[r2SCAN] AsS5Sc6 [C2/m]: reflectance contrast between polarisations at 555 nm = 1 points